Ba7Ca16HgBr48 [P3, trigonal] | r2SCAN0 | density: 3.60 g/cm³ | energy above competing phases: 29 meV/atom
Sc5InGa3 [P63/mcm] | r²SCAN | mean Bader charge (Sc): 1.34 e | mean Bader charge (In): -0.76 e | mean Bader charge (Ga): -1.99 e
Sr3Al2Sn2 [Immm] | r²SCAN | electron phonon coupling lambda: 0.37 | three lowest branches share of lambda: 9 % | superconducting temperature: 0.12 K | superconducting temperature anisotropic: 0.14 K | superconducting temperature by McMillan's formula: 0.13 K | superconducting temperature by Allen and Dynes formula: 0.13 K
HfNbPtS6 [P3m1], -4.5% biaxial strain in the (0001) plane, other dimensions held | r2SCAN+D3(BJ) | mean distance to the nearest neighbour: 2.430 Å | shortest distance from Nb to its first shell of neighbours: 2.465 Å | longest distance from Nb to its first shell of neighbours: 2.465 Å
Ni2Pt2GeSi [P4mm, tetragonal] | r²SCAN | nearest neighbours (Ni–Si): 2.30 Å | nearest neighbours (Pt–Si): 2.35 Å | nearest neighbours (Ni–Ge): 2.37 Å | nearest neighbours (Pt–Ge): 2.45 Å
YCu3S3 [R-3] | r2SCAN shifted to the HSE06 gap | theoretical onset above band gap: 0.47 eV | onset of direct absorption at 10 per μm: 2.92 eV | direct absorption at 589 nm: 0.00 per μm | efficiency of an ideal solar cell 0.5 μm thick by direct absorption: 7.9 %
HgCl [I4/mmm, tetragonal] | revTPSS | lattice constant a: 4.566 Å | lattice constant c: 11.068 Å; vs measured: a = 4.478, c = 10.91 Å (calomel, tetragonal)
Tl2MnBr4Cl2 [I4/mmm, tetragonal] | HSE06 | theoretical band gap: 1.1 eV
ScSiSe3 [R-3, rhombohedral], at 300 K | r2SCAN+rVV10 | frequency below which heat is carried in 100 nm grains (50%): 57 cm-1 | frequency below which heat is carried in 100 nm grains (90%): 123 cm-1
(1 0 0) ScAlGe surface [P4/nmm, tetragonal], 3.9 Å film | HSE06 | theoretical band gap: 0.0 eV
NiPt6Ge [Fmmm, orthorhombic] | r²SCAN | resistivity times mean free path along worst axis: 13.5 ×10⁻¹⁶ Ω m² | spin polarisation of current: 8 %
AgAlSi2As4 [I-4, tetragonal] | HSE06 | theoretical band gap: 1.4 eV